Simulation summary

r²SCAN with HSE06 band edges gives V_{O} in Ag2Zr(SeO3)2F2 [Cmce] (16g, (x, y, z) = (0.18, 0.07, 0.49), μ_i fixed by the compound's decomposition phases) (remark: further charges may be stable) a formation energy with Fermi level at valence band top (charge +2) of -0.32 eV, a formation energy with Fermi level at valence band top (charge +1) of 0.48 eV and a formation energy with Fermi level at valence band top (charge 0) of 2.16 eV.
r²SCAN with HSE06 band edges predicts that F_{O} in MgZn2O3 [Imm2] (2b site (0, 0.5, 0.74), under growth conditions most favorable to the defect) has a formation energy with Fermi level at valence band top (charge +1) of -1.90 eV and a formation energy with Fermi level at valence band top (charge 0) of 1.24 eV.
r²SCAN+rVV10 with HSE06 band edges predicts that Li_{Hg} in Hg2BeTe3 [Cmc21] (at the chemical potential limit most favorable to the defect) has a formation energy with Fermi level at valence band top (charge 0) of 0.49 eV and a formation energy with Fermi level at valence band top (charge -1) of 0.51 eV.
r²SCAN with HSE06 band edges gives Sb on Ge's site in Cu2CdGeTe2S2 [C2] (in the growth that favours it most) a formation energy with Fermi level at valence band top (charge +1) of 0.66 eV, a formation energy with Fermi level at valence band top (charge 0) of 1.24 eV and a formation energy with Fermi level at valence band top (charge -1) of 2.14 eV.
r²SCAN with HSE06 band edges predicts that Si_{Al} in YAB (yttrium aluminum borate) [R32] (at the chemical potential limit most favorable to the defect) has a formation energy with Fermi level at valence band top (charge +1) of -3.05 eV, a formation energy with Fermi level at valence band top (charge 0) of 3.21 eV and a formation energy with Fermi level at valence band top (charge -1) of 10.05 eV.
r²SCAN with HSE06 band edges predicts that H_{i} in Cd2GeP4 [Pnma] (at the chemical potential limit most favorable to the defect) has a formation energy with Fermi level at valence band top (charge +1) of 0.70 eV, a formation energy with Fermi level at valence band top (charge 0) of 1.89 eV and a formation energy with Fermi level at valence band top (charge -1) of 2.65 eV.
r²SCAN+rVV10 with HSE06 band edges gives Te_{i} in Sn2TeS3 [C2/m] (at the chemical potential limit most favorable to the defect) (remark: further charges may be stable) a formation energy with Fermi level at valence band top (charge 0) of 1.24 eV.
r²SCAN with HSE06 band edges predicts that Se_{S} in AgPS [Pnma] (at the chemical potential limit most favorable to the defect) has a formation energy with Fermi level at valence band top (charge 0) of 0.15 eV.
r²SCAN+rVV10 with HSE06 band edges gives Ba_{i} in BaMg2P2 [P-3m1] (at the chemical potential limit most favorable to the defect) (remark: further charges may be stable) a formation energy with Fermi level at valence band top (charge +2) of 0.27 eV, a formation energy with Fermi level at valence band top (charge +1) of 1.95 eV and a formation energy with Fermi level at valence band top (charge 0) of 3.70 eV.
r²SCAN with HSE06 band edges gives Zr_{La} in LaInS3 [Pnma] (at the chemical potential limit most favorable to the defect) (remark: further charges may be stable) a formation energy with Fermi level at valence band top (charge +2) of 0.37 eV and a formation energy with Fermi level at valence band top (charge -1) of 4.03 eV.
r²SCAN+rVV10 with HSE06 band edges predicts that H_{i} in CdZn3Te4 [P-43m] (at the chemical potential limit most favorable to the defect) has a formation energy with Fermi level at valence band top (charge +1) of 1.22 eV and a formation energy with Fermi level at valence band top (charge -1) of 3.25 eV.
r²SCAN with HSE06 band edges gives Sr_{Ag} in AgCd2AlO4 [I-42m] (in equilibrium with the host's decomposition products) a formation energy with Fermi level at valence band top (charge +1) of -0.67 eV and a formation energy with Fermi level at valence band top (charge 0) of 0.67 eV.
r²SCAN with HSE06 band edges gives F_{O} in Sr6CaZr(BO3)6 [R-3] (18f position, fractional coordinates 0.01, 0.26, 0.19, synthesis conditions most favouring the defect) (remark: further charges may be stable) a formation energy with Fermi level at valence band top (charge +1) of -2.56 eV.
r²SCAN+rVV10 with HSE06 band edges gives H_{i} in wurtz-kesterite Ag2CdSnS4 (at the chemical potential limit most favorable to the defect) a formation energy with Fermi level at valence band top (charge +1) of 0.25 eV and a formation energy with Fermi level at valence band top (charge -1) of 2.84 eV.
r²SCAN+rVV10 with HSE06 band edges gives V_{In} in In8As7P [F-43m] (at (0.13, 0.13, 0.13), Wyckoff 16e, for the growth condition that minimizes the defect's E_f) a formation energy with Fermi level at valence band top (charge +1) of 2.12 eV, a formation energy with Fermi level at valence band top (charge 0) of 2.64 eV and a formation energy with Fermi level at valence band top (charge -3) of 4.37 eV.
r²SCAN with HSE06 band edges gives Ca_{i} in CaCuN [P42/mmc] (at the chemical potential limit most favorable to the defect) (remark: further charges may be stable) a formation energy with Fermi level at valence band top (charge +2) of 1.75 eV, a formation energy with Fermi level at valence band top (charge +1) of 3.08 eV and a formation energy with Fermi level at valence band top (charge 0) of 4.45 eV.
r²SCAN with HSE06 band edges predicts that Ti_{Ta} in Ta9VO25 [I-4] (at (0.12, 0.68, 1.0), Wyckoff 8g, synthesis conditions most conducive to this defect) has a formation energy with Fermi level at valence band top (charge -1) of 2.78 eV.
r²SCAN+rVV10 with HSE06 band edges gives In_{Cd} in Cd4BeSe5 [I-4] (at the chemical potential limit most favorable to the defect) a formation energy with Fermi level at valence band top (charge +1) of -1.24 eV, a formation energy with Fermi level at valence band top (charge 0) of 0.71 eV and a formation energy with Fermi level at valence band top (charge -1) of 3.29 eV.
r²SCAN+rVV10 with HSE06 band edges gives Er_{Ba} in Ba2GaGeN [P21/m] (at (0.2, 0.25, 0.96), Wyckoff 2e, for the growth condition that minimizes the defect's E_f) a formation energy with Fermi level at valence band top (charge +1) of 1.03 eV and a formation energy with Fermi level at valence band top (charge 0) of 1.40 eV.
r²SCAN+rVV10 with HSE06 band edges predicts that Se_{Hg} in HgZn3Se4 [Pmn21] (at the chemical potential limit most favorable to the defect) (remark: further charges may be stable) has a formation energy with Fermi level at valence band top (charge +2) of 1.18 eV, a formation energy with Fermi level at valence band top (charge +1) of 1.11 eV, a formation energy with Fermi level at valence band top (charge 0) of 1.41 eV, a formation energy with Fermi level at valence band top (charge -1) of 2.94 eV and a formation energy with Fermi level at valence band top (charge -2) of 4.29 eV.
r²SCAN+rVV10 with HSE06 band edges gives Gd_{Ga} in GaAlSb2 [P-4m2] (at the chemical potential limit most favorable to the defect) a formation energy with Fermi level at valence band top (charge +2) of 2.77 eV, a formation energy with Fermi level at valence band top (charge +1) of 2.46 eV and a formation energy with Fermi level at valence band top (charge 0) of 2.23 eV.
r²SCAN with HSE06 band edges predicts that N_{S} in Cu2B2SeS3 [C2] (2b site (0, 0.72, 0.5), under growth conditions most favorable to the defect) has a formation energy with Fermi level at valence band top (charge 0) of 3.26 eV and a formation energy with Fermi level at valence band top (charge -1) of 3.35 eV.
r²SCAN with HSE06 band edges predicts that Sn on Bi's site in Bi2O3 [P-421c] (in the growth that favours it most) (remark: further charges may be stable) has a formation energy with Fermi level at valence band top (charge +1) of -0.56 eV and a formation energy with Fermi level at valence band top (charge -1) of 3.68 eV.
r²SCAN with HSE06 band edges predicts that Nd_{Bi} in NdBi2O4I [P4/mmm] (at the chemical potential limit most favorable to the defect) (remark: Its formation energy is below zero at every Fermi level, so either the crystal takes up this defect in bulk, or a competing phase that would limit it isn't listed) has a formation energy with Fermi level at valence band top (charge +2) of 0.50 eV and a formation energy with Fermi level at valence band top (charge 0) of -0.14 eV.
r²SCAN with HSE06 band edges predicts that N_{O} in Sr2Al2O5 [Ima2] (8c site (0.14, 0.05, 0.49), most favorable growth conditions for this defect) has a formation energy with Fermi level at valence band top (charge +1) of 1.10 eV, a formation energy with Fermi level at valence band top (charge 0) of 1.91 eV and a formation energy with Fermi level at valence band top (charge -1) of 3.88 eV.
r²SCAN+rVV10 with HSE06 band edges predicts that Cl_{i} in alpha-germanium monotelluride (at the chemical potential limit most favorable to the defect) has a formation energy with Fermi level at valence band top (charge +3) of 3.27 eV, a formation energy with Fermi level at valence band top (charge +2) of 2.74 eV and a formation energy with Fermi level at valence band top (charge +1) of 2.33 eV.
r²SCAN with HSE06 band edges predicts that Zn_{i} in MgZn3O4 [Pmn21] (at the chemical potential limit most favorable to the defect) (remark: further charges may be stable) has a formation energy with Fermi level at valence band top (charge +2) of -2.07 eV and a formation energy with Fermi level at valence band top (charge 0) of 4.05 eV.
r²SCAN with HSE06 band edges gives V_{Se} in CuBeGaSe3 [Cm] (Wyckoff site 2a, (x, y, z) = (0.49, 0, 0.73), atomic chemical potentials minimizing the defect formation energy) a formation energy with Fermi level at valence band top (charge 0) of 1.82 eV, a formation energy with Fermi level at valence band top (charge -1) of 3.05 eV, a formation energy with Fermi level at valence band top (charge -2) of 4.61 eV and a formation energy with Fermi level at valence band top (charge -3) of 6.82 eV.
r²SCAN with HSE06 band edges gives Zn_{Ga} in MgScGaO4 [Imma] (at the chemical potential limit most favorable to the defect) (remark: further charges may be stable) a formation energy with Fermi level at valence band top (charge +1) of 2.68 eV, a formation energy with Fermi level at valence band top (charge 0) of 2.00 eV and a formation energy with Fermi level at valence band top (charge -1) of 2.75 eV.
r²SCAN with HSE06 band edges predicts that Sc_{i} in Sc3InS6 [R3] (at the chemical potential limit most favorable to the defect) (remark: further charges may be stable) has a formation energy with Fermi level at valence band top (charge +3) of -3.70 eV, a formation energy with Fermi level at valence band top (charge +2) of -2.13 eV and a formation energy with Fermi level at valence band top (charge +1) of -0.44 eV.
r²SCAN with HSE06 band edges gives H_{i} in high-temperature yttrium(III) borohydride (in equilibrium with the host's decomposition products) (remark: further charges may be stable) a formation energy with Fermi level at valence band top (charge +1) of -1.84 eV, a formation energy with Fermi level at valence band top (charge 0) of 2.77 eV and a formation energy with Fermi level at valence band top (charge -1) of 7.30 eV.
r²SCAN+rVV10 with HSE06 band edges gives Ta_{Hf} in hafnium(IV) iodide [C2/c] (at the chemical potential limit most favorable to the defect) a formation energy with Fermi level at valence band top (charge +1) of 0.65 eV, a formation energy with Fermi level at valence band top (charge 0) of 2.00 eV and a formation energy with Fermi level at valence band top (charge -1) of 4.38 eV.